Calculated properties

Ag$_2$AuPS$_4$ [Fmm2, #42] by r²SCAN + SOC → intrinsic Seebeck coefficient along the a axis at 900 K -677 μV/K, intrinsic S$_{bb}$(900 K) -41 μV/K, undoped c-axis Seebeck coefficient at 900 K -582 μV/K
Zr$_2$RuPdSb$_2$ (zirconium ruthenium palladium antimonide) [I$\bar{4}$2d, #122] by HSE06 + SOC → intrinsic Seebeck coefficient along the a axis at 600 K -48 μV/K, intrinsic Seebeck coefficient along the a axis at 900 K -61 μV/K, undoped c-axis Seebeck coefficient at 600 K 258 μV/K, undoped c-axis Seebeck coefficient at 900 K 147 μV/K
GaAs [P42/mnm] by HSE06 + SOC → intrinsic Seebeck coefficient along the a axis at 600 K -488 μV/K, intrinsic Seebeck coefficient along the a axis at 900 K -353 μV/K, undoped c-axis Seebeck coefficient at 600 K -486 μV/K, undoped c-axis Seebeck coefficient at 900 K -350 μV/K
Cu$_2$CdSnTe$_2$S$_2$ [Fmm2, #42] by r²SCAN + SOC (remark: The undoped crystal's own electrons and holes change the coefficient by 10 μV/K or more up to 10¹⁹ per cm³ at 300 K, up to 10²⁰ at 600 K and up to 10²⁰ at 900 K, and the second set's often at heavier doping and lower temperature too. Those values, of which some even have their sign reversed, hang on the gap, and on giving electrons and holes the same relaxation time. r2SCAN usually makes a gap too narrow. HSE06 gives these bands a gap of 0.53 eV) → thermoelectric power of the undoped crystal at room temperature -90 μV/K, thermoelectric power of the undoped crystal at 600 K -62 μV/K, thermoelectric power of the undoped crystal at 900 K -47 μV/K
TlBiTe$_2$ (thallium bismuth telluride) [R$\bar{3}$m, #166] by r²SCAN + SOC (remark: The undoped crystal's own electrons and holes change the coefficient by 10 μV/K or more up to 10¹⁹ per cm³ at 300 K, up to 10¹⁹ at 600 K and up to 10²⁰ at 900 K, and the second set's often at heavier doping and lower temperature too. Those values, of which some even have their sign reversed, hang on the gap, and on giving electrons and holes the same relaxation time. r2SCAN usually makes a gap too narrow. HSE06 gives these bands a gap of 0.05 eV) → intrinsic Seebeck coefficient along the a axis at room temperature 30 μV/K, intrinsic Seebeck coefficient along the a axis at 600 K 8 μV/K, intrinsic Seebeck coefficient along the a axis at 900 K -1 μV/K, undoped c-axis Seebeck coefficient at room temperature 14 μV/K, undoped c-axis Seebeck coefficient at 600 K -21 μV/K, undoped c-axis Seebeck coefficient at 900 K -20 μV/K
Ba2PdTiO6 [Fm-3m] by r²SCAN + SOC (remark: The undoped crystal's own electrons and holes change the coefficient by 10 μV/K or more up to 10¹⁹ per cm³ at 600 K and up to 10²⁰ at 900 K, and the second set's often at heavier doping and lower temperature too. Those values, of which some even have their sign reversed, hang on the gap, and on giving electrons and holes the same relaxation time. r2SCAN usually makes a gap too narrow. HSE06 gives these bands a gap of 2.05 eV) → thermoelectric power of the undoped crystal at 600 K -630 μV/K, thermoelectric power of the undoped crystal at 900 K -428 μV/K
CaSn$_2$Se$_3$ (calcium tin selenide) [Immm, #71] by r²SCAN + SOC (remark: The undoped crystal's own electrons and holes change the coefficient by 10 μV/K or more up to 10¹⁹ per cm³ at 900 K, and the second set's often at heavier doping and lower temperature too. Those values hang on the gap, and on giving electrons and holes the same relaxation time. r2SCAN usually makes a gap too narrow. HSE06 gives these bands a gap of 0.72 eV) → intrinsic Seebeck coefficient along the a axis at room temperature 415 μV/K, intrinsic Seebeck coefficient along the a axis at 600 K 134 μV/K, intrinsic Seebeck coefficient along the a axis at 900 K 58 μV/K, intrinsic S$_{bb}$(300 K) 23 μV/K, intrinsic S$_{bb}$(600 K) 1 μV/K, intrinsic S$_{bb}$(900 K) -3 μV/K
chalcopyrite CdSiAs$_2$ [I$\bar{4}$2d, #122] by r²SCAN + SOC → intrinsic Seebeck coefficient along the a axis at 600 K -604 μV/K, intrinsic Seebeck coefficient along the a axis at 900 K -412 μV/K, undoped c-axis Seebeck coefficient at 600 K -527 μV/K, undoped c-axis Seebeck coefficient at 900 K -388 μV/K
β-FeP$_4$ [C2/c, #15] by r²SCAN + SOC (remark: The undoped crystal's own electrons and holes change the coefficient by 10 μV/K or more up to 10¹⁸ per cm³ at 900 K, and the second set's often at heavier doping and lower temperature too. Those values hang on the gap, and on giving electrons and holes the same relaxation time. r2SCAN usually makes a gap too narrow) → S (undoped, highest-σ direction, 600 K) 564 μV/K, S (undoped, highest-σ direction, 900 K) 350 μV/K, thermopower S at 600 K (undoped, direction of second-highest electrical conductivity) -608 μV/K, thermopower S at 900 K (undoped, direction of second-highest electrical conductivity) -492 μV/K, intrinsic thermopower along the third most conductive direction at 600 K -668 μV/K, intrinsic thermopower along the third most conductive direction at 900 K -489 μV/K
Cu$_2$HfSeS$_2$ [C2/m, #12] by r²SCAN + SOC (remark: The undoped crystal's own electrons and holes change the coefficient by 10 μV/K or more up to 10¹⁹ per cm³ at 900 K, and the second set's often at heavier doping and lower temperature too. Those values hang on the gap, and on giving electrons and holes the same relaxation time. r2SCAN usually makes a gap too narrow) → S (undoped, highest-σ direction, 600 K) -230 μV/K, S (undoped, highest-σ direction, 900 K) -239 μV/K, thermopower S at 600 K (undoped, direction of second-highest electrical conductivity) -170 μV/K
PtSiSb [Pbca] by r²SCAN + SOC (remark: The undoped crystal's own electrons and holes change the coefficient by 10 μV/K or more up to 10¹⁸ per cm³ at 300 K, up to 10¹⁹ at 600 K and up to 10²⁰ at 900 K, and the second set's often at heavier doping and lower temperature too. Those values hang on the gap, and on giving electrons and holes the same relaxation time. HSE06 gives these bands a gap of 0.40 eV) → intrinsic Seebeck coefficient along the a axis at room temperature 81 μV/K, intrinsic Seebeck coefficient along the a axis at 600 K 94 μV/K, intrinsic Seebeck coefficient along the a axis at 900 K 80 μV/K, intrinsic S$_{bb}$(300 K) 291 μV/K, intrinsic S$_{bb}$(600 K) 162 μV/K, intrinsic S$_{bb}$(900 K) 98 μV/K
CuSbS$_3$ [R$\bar{3}$, #148] by r²SCAN + SOC (remark: The undoped crystal's own electrons and holes change the coefficient by 10 μV/K or more up to 10¹⁸ per cm³ at 300 K, up to 10¹⁹ at 600 K and up to 10²⁰ at 900 K, and the second set's often at heavier doping and lower temperature too. Those values, of which some even have their sign reversed, hang on the gap, and on giving electrons and holes the same relaxation time. r2SCAN usually makes a gap too narrow. HSE06 gives these bands a gap of 0.86 eV) → intrinsic Seebeck coefficient along the a axis at room temperature -300 μV/K, intrinsic Seebeck coefficient along the a axis at 600 K -113 μV/K, intrinsic Seebeck coefficient along the a axis at 900 K -42 μV/K, undoped c-axis Seebeck coefficient at room temperature -508 μV/K, undoped c-axis Seebeck coefficient at 600 K -313 μV/K, undoped c-axis Seebeck coefficient at 900 K -248 μV/K
B1 TmSb by hybrid DFT (HSE06) → thermoelectric power of the undoped crystal at room temperature -5 μV/K, thermoelectric power of the undoped crystal at 600 K -9 μV/K, thermoelectric power of the undoped crystal at 900 K -13 μV/K
Cu2HgGeSe3S [Cm] by r²SCAN + SOC (remark: The undoped crystal's own electrons and holes change the coefficient by 10 μV/K or more up to 10¹⁹ per cm³ at 300 K, up to 10²⁰ at 600 K and up to 10²⁰ at 900 K, and the second set's often at heavier doping and lower temperature too. Those values, of which some even have their sign reversed, hang on the gap, and on giving electrons and holes the same relaxation time. r2SCAN usually makes a gap too narrow. HSE06 gives these bands a gap of 0.58 eV) → intrinsic thermopower along the third most conductive direction at room temperature -100 μV/K, intrinsic thermopower along the third most conductive direction at 600 K -80 μV/K, intrinsic thermopower along the third most conductive direction at 900 K -90 μV/K
ScSiTe$_3$ [P$\bar{3}$1m, #162] by HSE06 + SOC → intrinsic Seebeck coefficient along the a axis at 600 K 100 μV/K, intrinsic Seebeck coefficient along the a axis at 900 K 33 μV/K, undoped c-axis Seebeck coefficient at 600 K 732 μV/K, undoped c-axis Seebeck coefficient at 900 K 656 μV/K